amorphous As18Ge14Se68 was studied in r2SCAN with HSE06's shift (remark: a learned potential made the glass), where its RI at 1550 nm equals 2.563. Within r2SCAN with HSE06's shift, amorphous Ge14As8Se78 (remark: a learned potential made the glass) is found to have a RI at 1550 nm of 2.563.